Calculated properties

LAK gives AlRhCaSi2 in I-4m2 a volume of the conventional unit cell (Z = 2) of 171.7 Å³.

WC predicts that L10 PtV has a unit cell volume (Z = 1) of 27.73 Å³ and a volume per atom of 13.86 Å³.

r2SCAN+rVV10 gives Pb2CsI4Cl in I4/mcm a unit-cell volume of 1217 Å³, a number of atoms in the cell of 32 and a volume per atom of 38.02 Å³.

r2SCAN+rVV10 gives Cd4TeSe3 in P-43m a unit cell volume of 239.0 Å³ and a number of formula units Z of 1.

PET-MAD-S 1.6 (machine-learned potential) predicts that PtP in R-3m has a cell volume (hexagonal axes) of 198.0 Å³ and a number of atoms in the cell of 12.

r2SCAN predicts that BeB9O16H3 in P1 has a cell volume of 201.3 Å³, a number of atoms in the cell of 29 and a volume per atom of 6.940 Å³.

r2SCAN gives ZnInScSe3 in Cmcm a unit-cell volume of 596.4 Å³ and a number of atoms in the cell of 24.

r2SCAN predicts that SnIrMg in Fddd has a volume of the unit cell of 911.5 Å³ and a number of atoms in the cell of 48.

PBE gives Li6CO in P-6m2 a unit cell volume (Z = 1) of 78.06 Å³.

MACE-MPA-0+D3(BJ) (machine-learned potential) gives Ti2La2O5Se2 in I4/mmm a cell volume V (22 atoms) of 366.3 Å³.

revPBE gives ZnGeN2 (zinc germanium nitride) in P3m1 a unit cell volume (Z = 1) of 49.49 Å³ and a volume per atom of 12.37 Å³.

PBE predicts that NbSiO4 in Cmmm has a cell volume (Z = 2) of 118.6 Å³.